Computed values

Calculations on Ta3V3Sb2 (R32) with DFT (r2SCAN) yield a Sb 5p orbital occupancy per atom of 3.5 and an occupied Sb 5p band centre relative to EF of -4.60 eV. With DFT (r2SCAN), we obtain for NdGeSi (Imma) a Nd 5d orbital occupancy per atom of 2.3, an occupied Nd 5d band centre relative to EF of -2.74 eV, a Ge 4s orbital occupancy per atom of 1.4, an occupied Ge 4s band centre relative to EF of -8.83 eV, a Ge 4p orbital occupancy per atom of 2.7 and an occupied Ge 4p band centre relative to EF of -3.60 eV. With DFT (r2SCAN), we obtain for Sr2ZnGa (Fm-3m) a Zn 3d orbital occupancy per atom of 10, an occupied Zn 3d band centre relative to EF of -7.20 eV, a Ga 4s orbital occupancy per atom of 1.7, an occupied Ga 4s band centre relative to EF of -5.60 eV, a Ga 4p orbital occupancy per atom of 3.3 and an occupied Ga 4p band centre relative to EF of -0.87 eV. With DFT (r2SCAN), we obtain for La2Pt6Si (P-3m1) a Si 3p orbital occupancy per atom of 2.7 and an occupied Si 3p band centre relative to EF of -4.88 eV. With DFT (r2SCAN), we obtain for SrI2·H2O (Pnma) an O 2p orbital occupancy per atom of 5.0, a centroid of the occupied O 2p PDOS (E_VBM = 0) of -5.88 eV, a H 1s orbital occupancy per atom of 0.4, a centroid of the occupied H 1s PDOS (E_VBM = 0) of -8.51 eV, an I 5p orbital occupancy per atom of 5.7 and a centroid of the occupied I 5p PDOS (E_VBM = 0) of -1.14 eV. With DFT (r2SCAN), we obtain for BC7Cu8O40Sr16 (P1) an O 2p orbital occupancy per atom of 5.0 and an occupied O 2p band centre relative to EF of -3.70 eV. Calculations on Tl2CrTi2S6 (P-1) with DFT (r2SCAN) yield a Tl 6s orbital occupancy per atom of 1.8, a centroid of the occupied Tl 6s PDOS (E_VBM = 0) of -5.47 eV, a Tl 6p orbital occupancy per atom of 0.9, a Cr 3d orbital occupancy per atom of 4.7, a centroid of the occupied Cr 3d PDOS (E_VBM = 0) of -2.85 eV and a Ti 3d orbital occupancy per atom of 2.6. With DFT (r2SCAN), we obtain for BiOsSe (P2_1/c) a Se 4p orbital occupancy per atom of 4.2 and a centroid of the occupied Se 4p PDOS (E_VBM = 0) of -4.56 eV.